compound, symmetry, theory, remark, net magnetic moment [μB/formula unit]
CdGa4As4S, No. 160, r²SCAN, -, 0.00
NaCaAl4, No. 216, PBE, -, 0.00
YPd3S4, No. 223, r²SCAN, -, 0.00
Y2Cu2O5, No. 62, HSE06, -, 0.00
AgPSe, No. 62, r2SCAN+rVV10, -, 0.00
Zr2FeAl3, No. 53, PBE, -, 0.00
Hf6NbVN8, No. 10, r²SCAN, another spin order may be lower, 1.05
CaNiBeN, No. 129, PBE, -, 0.00
Ga27As26Se, No. 216, r²SCAN, -, 0.00
Ti2Co2Ag, No. 127, r²SCAN, -, 0.00
SnSe, No. 194, r2SCAN+rVV10, -, 0.00
Cs2K4Co2O5, P42/mnm, PBE+U, -, 0.00
LaInBr4, No. 26, optB86b-vdW, -, 0.00
CoNbO3, No. 148, WC, not the ground state, 2.00
LaPt2Cd2, No. 139, PBEsol, -, 0.00
Ti3AlGa, No. 8, PBEsol, another spin order may be lower, 0.76